First-principles data

formula; space group; method; remark; result
Ag2TcFCl5; I4mm; DFT (r2SCAN); -; "cell volume V 421.5 Å³; number of atoms in the cell 18"
tetragonal NaBr2F; P4/mmm; DFT-PBEsol; -; volume of the unit cell (Z = 1) 93.47 Å³
tetragonal WFe2AuN; P4/mmm; PET-OMat-S (machine-learned potential); not the ground state; "unit cell volume 63.14 Å³; number of formula units Z 1; volume per atom 12.63 Å³"
cubic CuGaGe; F-43m; DFT (r2SCAN); -; unit cell volume (Z = 4) 195.5 Å³
Ge3P4; Fd-3m; MACE-MPA-0 (machine-learned potential); -; unit cell volume (56 atoms) 1118 Å³
WN; P63/mmc; DFT-PBE; -; cell volume V (Z = 2) 40.96 Å³
Al; -; SevenNet-l3i5 (machine-learned potential); -; "unit cell volume 65.87 Å³; number of atoms in the cell 4; volume per atom 16.47 Å³"
Ti2ZnN; Cmcm; DFT (r2SCAN); -; unit-cell volume (16 atoms) 201.3 Å³
orthorhombic Mo2Al; Fmmm; N12; -; "unit cell volume 181.1 Å³; number of atoms in the cell 12"
SrCu4P3; P4/mmm; PET-OMat-S (machine-learned potential); -; "unit cell volume 124.2 Å³; number of formula units Z 1"
monoclinic Sr2FeSbO6; P21/m; r2SCAN+U; -; unit-cell volume (Z = 2) 250.8 Å³
triclinic Cd4Hf3SnO12; P-1; DFT (r2SCAN); -; "conventional cell volume 246.8 Å³; number of atoms in the cell 20"
cubic Ta3TiRu4; Im-3m; DFT-PBEsol; -; "unit cell volume (Z = 2) 242.8 Å³; volume per atom 15.17 Å³"
tetragonal Mg4Sb2O; I4/mmm; MACE-MPA-0 (machine-learned potential); -; cell volume (Z = 2) 271.5 Å³
rhombohedral Ba3B2Se6; R-3c; DFT (r2SCAN); -; "unit-cell volume (hexagonal axes) 2010 Å³; number of formula units Z 6; volume per atom 30.45 Å³"
tetragonal GdTaRu4Si3; P4/nmm; DFT (r2SCAN); -; "conventional cell volume (Z = 2) 281.2 Å³; volume per atom 15.62 Å³"
trigonal KPt2S3; P-3m1; r2SCAN+rVV10; -; "volume of the unit cell 272.0 Å³; number of formula units Z 2"
tetragonal LaAgSb2; P4/nmm; PBE+D3; -; "volume of the unit cell (8 atoms) 204.8 Å³; volume per atom 25.60 Å³"
monoclinic Mg2SbAs3; C2; hybrid DFT (HSE06); -; unit cell volume (12 atoms) 308.3 Å³
hexagonal SrBe4SnO7; P63mc; r2SCAN+rVV10; -; "unit cell volume (52 atoms) 474.2 Å³; volume per atom 9.120 Å³"
rhombohedral Rh4SiP; R-3m; r2SCAN+SOC; -; "unit-cell volume (hexagonal axes) 254.8 Å³; number of formula units Z 3"
NiAs-type CoAs; -; MACE-MPA-0 (machine-learned potential); -; "volume of the unit cell (4 atoms) 55.46 Å³; volume per atom 13.86 Å³"
GeSi5C6; P3m1; CHGNet 0.3.0 (machine-learned potential); -; "unit cell volume (Z = 1) 129.0 Å³; volume per atom 10.75 Å³"
trigonal NaPbLaBr6; P3; B3LYP; -; "unit cell volume 281.4 Å³; number of formula units Z 1; volume per atom 31.27 Å³"